DFT results

We ran r2SCAN+rVV10 on CsP2N3F2 (space group P31m, trigonal) and found that its net magnetic moment is 0.00 μB per formula unit.

When TiCoTlS3 (space group P2_1/m, monoclinic) is calculated with r2SCAN meta-GGA, the total spin moment per formula unit is 0.00 μB.

When Ni3W2Si (space group P6_3/mmc, hexagonal) is calculated with GGA-PBE, the magnetic moment per formula unit is 0.00 μB.

When VAlO3 (space group R3c, rhombohedral) is calculated with HSE06 hybrid DFT, the total magnetic moment is 2.0 μB/formula unit.

We ran r2SCAN+rVV10 on alpha-quartz SiO2 (space group P3221) and found that its net moment m per formula unit is 0.00 Bohr magnetons.

When GaZnFe2 (space group I4/mmm, tetragonal) is calculated with SCAN+rVV10, the total spin moment per formula unit is 0.00 μB.

When 2H-VSe2 (space group P6_3/mmc, hexagonal) is calculated with GGA-PBEsol (remark: other calculations of this phase find no net moment), the total magnetic moment per formula unit is 0.84 μB.

When Bi4GeS7 (space group C2/m) is calculated with vdW-DF-cx, the total magnetic moment is 0.00 μB per formula unit.

We ran GGA-PBEsol on Ru4IrCoSi2 (space group P-4m2) (remark: another spin order may be lower) and found that its magnetic moment is 0.95 μB/formula unit.

When Ca2MgZn3 (space group P4132) is calculated with r2SCAN meta-GGA, the magnetic moment per formula unit is 0.00 μB.

When Cu2S5 (space group P2_1, monoclinic) is calculated with r2SCAN+rVV10, the total spin moment is 0.00 μB/formula unit.

We ran r2SCAN+rVV10 on HgBeSe2 (space group I-42d) and found that its magnetic moment per formula unit is 0.00 μB.